DFT results

r²SCAN+rVV10 run on Pbcn W2C(101) on P-62m CaAgAs(0001) (remark: this method failed a lab check: work of separation) finished: ideal work of separation (W_sep) = 2.83 J/m2
r²SCAN+rVV10 run on cubic Cu (110) covered by cubic HoMg (110), fit 3 finished: ideal work of separation (W_sep) = 2.86 J/m2, shortest distance across the interface = 2.49 angstrom, work function of HoMg minus that of Cu = -0.759 eV
r²SCAN+rVV10 run on orthorhombic YGe3 (021) covered by cubic Li (110) finished: ideal work of separation (W_sep) = 1.78 J/m2, shortest distance across the interface = 2.47 angstrom, work function of Li minus that of YGe3 = -1.19 eV
r²SCAN+rVV10 run on Fd-3m Si(100) on Cmme Pb2OClF(010) finished: ideal work of separation (W_sep) = 0.65 J/m2, shortest distance across the interface = 2.22 angstrom, interface dipole potential step ΔV = 0.09 eV
r²SCAN+rVV10 run on monoclinic TaON (100) covered by orthorhombic Gd3NbO7 (010) finished: ideal work of separation (W_sep) = 1.77 J/m2, shortest distance across the interface = 1.88 angstrom, interface dipole potential step ΔV = -0.189 eV
r²SCAN+rVV10 run on Sb (0001) on Ta2C (0001) finished: separation work = 1.95 J/m2, work of adhesion (capped at twice the metal surface energy) = 0.60 J/m2, Young contact angle θ_Y = 0 degrees, separation between the metal and substrate slabs = 2.40 angstrom
r²SCAN+rVV10 run on tetragonal Ti5Se4 (110) covered by cubic YNi2 (110) finished: ideal work of separation (W_sep) = 2.22 J/m2, shortest distance across the interface = 2.19 angstrom, work function of YNi2 minus that of Ti5Se4 = 0.414 eV
r²SCAN+rVV10 run on rhombohedral Bi2Te2Se (0001) covered by cubic InP (111)A, fit 2 finished: ideal work of separation (W_sep) = 0.389 J/m2, shortest distance across the interface = 3.15 angstrom, interface dipole potential step ΔV = 0.305 eV
r²SCAN+rVV10 run on hexagonal LaZn5 (11-21) covered by cubic ErSb (100) finished: ideal work of separation (W_sep) = 1.36 J/m2, shortest distance across the interface = 2.65 angstrom, work function of ErSb minus that of LaZn5 = 0.251 eV
r²SCAN+rVV10 run on Ti(0001) on YB6(111) (calcium hexaboride structure) (remark: this method failed its lab check) finished: separation work = 4.03 J/m2, work of adhesion (capped at twice the metal surface energy) = 4.03 J/m2
r²SCAN+rVV10 run on orthorhombic Sb2S3 (100) covered by cubic LuIr2 (100) (remark: this method failed a lab check: work of separation) finished: ideal work of separation (W_sep) = 2.36 J/m2
r²SCAN+rVV10 run on orthorhombic Si2CN4 (100) covered by tetragonal Ba4As2O (001) finished: ideal work of separation (W_sep) = 0.796 J/m2, shortest distance across the interface = 2.42 angstrom, interface dipole potential step ΔV = -1.67 eV
r²SCAN+rVV10 run on orthorhombic Ni3B (010) covered by tetragonal TaO2 (100) finished: ideal work of separation (W_sep) = 2.38 J/m2, shortest distance across the interface = 1.86 angstrom, work function of TaO2 minus that of Ni3B = -0.42 eV
r²SCAN+rVV10 run on rhombohedral Ti2O3 (11-20) covered by monoclinic CuAl (10-1) finished: ideal work of separation (W_sep) = 1.33 J/m2, shortest distance across the interface = 1.78 angstrom, work function of CuAl minus that of Ti2O3 = 0.75 eV
r²SCAN+rVV10 run on cubic Ti3InN (100) covered by cubic NbO (100) finished: ideal work of separation (W_sep) = 5.06 J/m2, shortest distance across the interface = 2.14 angstrom, work function of NbO minus that of Ti3InN = -0.300 eV
r²SCAN+rVV10 run on tetragonal Ba2ZrS4 (101) covered by orthorhombic V2B3 (010), fit 2 (remark: this method failed a lab check: work of separation) finished: ideal work of separation (W_sep) = 2.09 J/m2